Computed values

Task: estimate the AM05 result for CaTaN2 (R-3m).
Answer: unit cell volume (hexagonal axes) 141.6 Å³, number of formula units Z 3 and volume per atom 11.80 Å³

Task: estimate the LDA result for ZnGaPS (R3m).
Answer: conventional cell volume (hexagonal axes, Z = 3) 232.3 Å³

Task: estimate the PBEsol result for In3GaTeSeS2 (Pm).
Answer: unit-cell volume (8 atoms) 200.1 Å³

Q: What does r2SCAN give for LuScTi2O7 (C2/c)?
A: The unit-cell volume (Z = 4) is 604.2 Å³.

Task: estimate the r2SCAN result for Sr2LaO3 (C2/m).
Answer: volume of the unit cell 1232 Å³, number of atoms in the cell 72 and volume per atom 17.11 Å³

Q: What does r2SCAN give for hexagonal vanadium diboride?
A: The unit-cell volume is 23.32 Å³ and the number of atoms in the cell is 3.

Q: What does PBEsol give for Pt3Pd3Ag3CdIn2 (Cmm2)?
A: The volume of the conventional unit cell is 389.8 Å³ and the number of formula units Z is 2.

Q: What does PBEsol give for YInTeSe (R3m)?
A: The unit cell volume (hexagonal axes, Z = 3) is 355.2 Å³ and the volume per atom is 29.60 Å³.

Q: What does HSE06 give for Hf2Al4C5 (R-3m)?
A: The unit-cell volume (hexagonal axes) is 389.1 Å³ and the number of formula units Z is 3.

Q: What does PET-OMat-S (machine-learned potential) give for Sr3Mo2O9 (R-3c)?
A: The unit-cell volume (hexagonal axes) is 1152 Å³, the number of atoms in the cell is 84 and the volume per atom is 13.72 Å³.

Task: estimate the PET-OMat-S (machine-learned potential) result for Pb4CdS4Se (Cm).
Answer: unit cell volume (Z = 2) 528.3 Å³

Q: What does PBEsol give for Ca2GeSb2 (Cmc2_1)?
A: The cell volume V is 562.9 Å³ and the number of atoms in the cell is 20.